First-principles data

hafnium titanium niobium oxide Hf2TiNbO8 in Cm, #8 by PW91 -> unit cell volume 336.1 Å³, number of atoms in the cell 24
beta-MnGa2S4 by r²SCAN -> unit cell volume (28 atoms) 609.6 Å³
SnCdS2 in P4/mmm by rev-vdW-DF2 -> unit cell volume (Z = 1) 89.62 Å³
zinc gallium sulfide ZnGa2S4 in P-42m, #111 by r²SCAN -> unit cell volume 145.1 Å³, number of formula units Z 1
SrAgBi intermetallic in I4_1md, #109 by r2SCAN+D3(BJ) -> unit cell volume (12 atoms) 369.7 Å³
HgHfF6 in R-3 by r²SCAN (remark: doubtful: it relaxed to a cell whose proportions differ from the given one's by over 8%) -> unit cell volume (hexagonal axes, 24 atoms) 379.7 Å³
lithium lanthanum gallium oxide Li2LaGaO4 in I-42m, #121 by GGA-PBEsol -> unit-cell volume (Z = 2) 182.2 Å³, volume per atom 11.39 Å³
RuGa intermetallic in Pnma, #62 by r²SCAN -> unit cell volume (8 atoms) 117.6 Å³